Simulation summary

[SevenNet-0 (machine-learned potential)] tetragonal KLi2S4Sb [I-42m]: conventional cell volume (16 atoms) = 394.1 Å³, volume per atom = 24.63 Å³
[PET-OMAD-S (machine-learned potential)] triclinic Na4O4Pb [P-1]: conventional cell volume = 283.4 Å³, number of formula units Z = 2
[r2SCAN+rVV10] monoclinic C12H14N2 [P21]: conventional cell volume = 491.1 Å³, number of atoms in the cell = 56, volume per atom = 8.770 Å³
[r²SCAN] Cu5Fe3S7 [R3]: conventional cell volume (hexagonal axes) = 777.6 Å³, number of atoms in the cell = 45
[GGA-PBE] orthorhombic CrLiMnS4 [Imma]: conventional cell volume = 500.6 Å³, number of atoms in the cell = 28
[GGA-PBEsol] Cs2Ga2As2O [C2/m]: conventional cell volume (Z = 2) = 363.1 Å³
[r²SCAN] tetragonal Lu5Si4 [P41212]: conventional cell volume (36 atoms) = 759.6 Å³
[r²SCAN] MoWO6 [P4mm]: conventional cell volume = 112.3 Å³, number of formula units Z = 1, volume per atom = 14.04 Å³
[HSE] tetragonal Mn3Nb2Sc [P4/mmm] (remark: doubtful: the run may have ended in a false, metastable or unconverged electronic or spin state): conventional cell volume = 94.95 Å³, number of atoms in the cell = 6
[GGA-PBEsol] cubic OTi [Pm-3m]: conventional cell volume = 65.62 Å³, number of formula units Z = 3, volume per atom = 10.94 Å³
[r²SCAN] tetragonal CaInOSr2 [P4/mmm]: conventional cell volume (5 atoms) = 132.6 Å³
[GGA-PBE] matlockite (ClFPb) [P4/nmm]: conventional cell volume (6 atoms) = 126.5 Å³
[SevenNet-0 (machine-learned potential)] orthorhombic O9Sr3TiZr2 [Cmmm]: conventional cell volume = 420.3 Å³, number of formula units Z = 2
[SevenNet-0 (machine-learned potential)] tetragonal Al2CoCu [P4/mmm]: conventional cell volume = 50.38 Å³, number of atoms in the cell = 4, volume per atom = 12.59 Å³
[r²SCAN] MgGa5Al [P4/mmm]: conventional cell volume (7 atoms) = 128.4 Å³, volume per atom = 18.34 Å³
[GGA-PBEsol] La2CuAuZn4Ge2 [Amm2]: conventional cell volume (Z = 2) = 378.1 Å³
[PET-OMat-S (machine-learned potential)] PtNi2Al3 [Cmmm]: conventional cell volume = 156.2 Å³, number of atoms in the cell = 12
[HSE] chalcopyrite AgAlSe2: conventional cell volume = 396.8 Å³, number of atoms in the cell = 16
[GGA-PBEsol] trigonal ordered Mg0.5Zn0.5O [P3m1]: conventional cell volume = 47.31 Å³, number of atoms in the cell = 4
[r²SCAN] Sc3IrGa5 [P-62m]: conventional cell volume (9 atoms) = 156.3 Å³
[PET-OMat-S (machine-learned potential)] tetragonal CuHfZr [P4/mmm]: conventional cell volume (6 atoms) = 114.4 Å³
[PET-OMAD-S+D3(BJ) (machine-learned potential)] trigonal BeHgS3Zn [P3m1]: conventional cell volume = 111.8 Å³, number of atoms in the cell = 6
[r2SCAN+rVV10] orthorhombic PdSeSn [Pca21]: conventional cell volume (12 atoms) = 250.1 Å³, volume per atom = 20.84 Å³
[r²SCAN] RaRhCuH6 [P1]: conventional cell volume (9 atoms) = 113.2 Å³